Simulation summary

At the DFT (r2SCAN) level, monoclinic BaBiO2(NO3) in Cm shows a RI for light linearly polarised in the direction θ = 1° (from z), φ = 0° (from x) of 1.797, a refractive index for polarisation parallel to the b-axis of 1.812 and a na of 1.907.
According to DFT (r2SCAN), SrCaCr2O8 in I-4m2 has a refractive index for light polarized perpendicular to the c axis of 1.774 and a nc of 1.880.
According to DFT (r2SCAN), orthorhombic Zn3CrN4 in Pmn21 has a na of 2.958, a refractive index for polarisation parallel to the b-axis of 2.895 and a nc of 3.019.
At the DFT (r2SCAN) level, MgAu2(SO4)4 in Fdd2 shows a na of 1.928, a refractive index for polarisation parallel to the b-axis of 1.535 and a nc of 1.882.